formula, space group, case, functional, result, experimental value
Al3C4HfSc, P63mc, -, r2SCAN, density 5.50 g/cm³; energy above competing phases 40 meV/atom; cohesive energy 6.32 eV/atom; states at Fermi level 0.08 per eV per atom, -
PdTa2S6, C2/m, -, r2SCAN, density 6.47 g/cm³; energy above competing phases 47 meV/atom; cohesive energy 5.12 eV/atom, -
PtAu, P4/mmm, -, LDA, "density of states within about 0.2 eV of the Fermi level 0.803 states/eV per atom; mean Fermi velocity 5.186 10⁵ m/s; Drude plasma energy (mean over directions) 7.121 eV; Drude plasma energy (in the basal plane) 7.325 eV; Drude plasma energy (along c) 6.695 eV; resistivity times mean free path, ρλ (mean over directions) 7.064 10⁻¹⁶ Ω m²", -
AlB2N3, I-4m2, -, revPBE, calculated band gap 3.25 eV, -
ε-hafnium(II) hydride, -, -, LDA, bulk modulus 164 GPa, -
Ge2S2SeTe, P3m1, -, PBE+D3(BJ), formation energy -0.17 eV/atom, -
Tl3AsO4, P63, -, r2SCAN+rVV10, net magnetic moment 0.00 μB/atom, -
CoSiTa, P-62m, non-spin-polarized, r2SCAN, density 11.29 g/cm³; cohesive energy 6.33 eV/atom; states at Fermi level 0.596 per eV per atom, -
Cu2Ge2Y, I4/mmm, -, r2SCAN, net magnetic moment 0.00 μB/atom, -
tungsten(V) oxytrichloride, Immm, -, r2SCAN, volume 23.9 Å³/atom, -
HgCd(CN)4, P-43m, -, r2SCAN, volume 25.9 Å³/atom, -
BN, P-6m2, -, rev-vdW-DF2, lowest optical phonon at the zone centre (negative if imaginary) 50.86 cm⁻¹; lattice thermal conductivity along the c axis at 300 K 5.870 W/(m K), "BN (hexagonal, P63/mmc): thermal conductivity = 1.7 W/(m K) (polycrystal, along c, 298 K, pyrolytic BN, textured)"
calcium carbonate, P21/m, -, r2SCAN+rVV10, density 2.92 g/cm³; energy above competing phases 22 meV/atom; cohesive energy 6.16 eV/atom, "CaCO3 (R-3c): cohesive energy = 2850 kJ/mol (standard enthalpy of atomization); CaCO3 (calcite, R-3c): density = 2.712 g/cm³ (298 K, X-ray density)"
AlPSi, Imm2, -, HSE06, static dielectric constant 10.4, -
Cd3TeO6, R-3, temperature: 300, "Boltzmann equation in PET-MAD, on a structure that the potential relaxed and DFT didn't", share of the lattice thermal conductivity that is tunnelling between modes at 300 K by the Boltzmann equation in a learned potential 8 %; share of the heat-carrying phonons' scattering that is by four-phonon collisions at 300 K by the Boltzmann equation in a learned potential 12 %; free path beyond which half of the heat is carried at 300 K by the Boltzmann equation in a learned potential 53.2 nm, -
AlBaHSi, P3m1, -2.4% uniaxial deformation along [0001], revPBE+D3(BJ), "energy relative to the unstrained cell 2.136 meV/atom; uniaxial stress, positive in tension -1.343 GPa", -